Task: estimate the DFT (PBEsol) result for Si₂P₂O (Cmc2₁).
Answer: calculated electronic band gap 1.25 eV